DFT results

1. Zn2SbTe (P-6m2): HSE06 hybrid DFT unit cell volume (Z = 1) 93.15 Å³
2. Ca2LaP2 (P-3m1, #164): r2SCAN+rVV10 unit cell volume 159.9 Å³, number of atoms in the cell 5